Computed values

crystal	space group	case	theory	remark	surface energy [J/m²]
cobalt indium germanide (Co6InGe)	P4/mmm, #123	(101) surface plane	r2SCAN meta-GGA	-	1.74
zirconium ruthenium silicide (Zr2Ru5Si3)	R-3m, #166	(11-23) surface plane	r2SCAN meta-GGA	-	2.29
mercury sulfide (HgS)	C2/c, #15	(110) surface plane	r2SCAN meta-GGA	-	0.14
Sr3CaTi4O12	C2	(31-1) surface	r2SCAN meta-GGA	-	1.23
Al2Ga2GeSb2Te	C2, #5	(110) surface plane	r2SCAN+rVV10	-	0.81
Ba3SrC6	P21	(22-1) surface	r2SCAN+rVV10	-	0.76
ordered Sn0.5Ge0.5O2	Cmmm, #65	(331) surface plane	r2SCAN meta-GGA	-	1.40
NaVCl6	C2/c	(010) surface	r2SCAN+rVV10	perhaps lowered by a distortion	0.17
Ba3Sb2S7	C2/c, #15	(110) surface plane	r2SCAN+rVV10	-	0.46
copper silicide (Cu5Si2)	C2/m, #12	(112) surface plane	r2SCAN meta-GGA	-	0.91
alacranite (As8S9)	-	(100) surface plane	r2SCAN+rVV10	-	0.16
Ta-Mn-Al compound TaMn4Al3	P4/mmm, #123	(110) surface plane, 10.6-Å-thick slab	r2SCAN+rVV10	-	1.96
SnTi4C2P	P-6m2, #187	(11-20) surface plane, 7.9-Å-thick slab	BEEF-vdW	doubtful: it includes the strain energy of another functional's geometry	2.15
titanium tantalum boride (TiTa4B6)	Cmmm, #65	(131) surface plane	r2SCAN meta-GGA	-	3.27
Sc-Rh-Ga compound Sc3Rh2Ga9	Immm, #71	(123) surface plane	r2SCAN meta-GGA	-	1.25
ScHf	P-6m2	(10-11) surface	r2SCAN meta-GGA	-	1.62
Cs5InC3N6	P1, #1	(11-1) surface plane	r2SCAN meta-GGA	may be polar	0.24
Nb-V-Mn compound Nb4V3Mn11	P-3m1, #164	(11-21) surface plane	DFT (PBEsol)	-	3.20
omega-Al7Cu2Ru	-	(001) surface plane	r2SCAN meta-GGA	-	1.59
Sr4Pd5Zn3	Pm	(100) surface	r2SCAN meta-GGA	-	0.85
tetragonal SiS2	-	(310) surface plane	r2SCAN+rVV10	-	0.82
Y-Sc-In-Al compound YScInAl	F-43m, #216	(110) surface plane, 7.5-Å-thick slab	r2SCAN+SOC	-	1.10
sodium zinc phosphide (NaZnP)	P4/nmm, #129	(001) surface plane	r2SCAN meta-GGA	-	0.30
niobium nitride (Nb5N6)	P6_3/mcm, #193	(0001) surface plane, top layer a half layer of Nb, then 3 N	r2SCAN meta-GGA	-	2.26
Sr3BiN	Pm-3m	(211) surface	r2SCAN meta-GGA	-	0.79
Fe-Co compound Fe8Co	I4/mmm, #139	(631) surface plane	r2SCAN meta-GGA	-	2.67
Fe4O9P2	P2_1/c, #14	(100) surface plane, top layer Fe, then O, O, FeO2, FeO2P, P, O and FeO	r2SCAN+U	-	0.61
Ba-Ir-Pt-Zn compound Ba2IrPtZn6	Fm-3m, #225	(100) surface plane, top layer a half layer of Ba2Zn2, then IrPtZn4	r2SCAN meta-GGA	-	1.03
ScSiTe3	P-31m, #162	(0001) surface plane, top layer 3 Te, then Si	r2SCAN+rVV10	-	0.14
CuCd2BSe4	I-4	(105) surface	r2SCAN meta-GGA	-	0.49
LiSbO3	R3c, #161	(11-20) surface plane	r2SCAN+rVV10	-	1.86
uranium hafnium niobium carbide (UHfNb2C4)	P2/m, #10	(10-1) surface plane	r2SCAN meta-GGA	-	1.78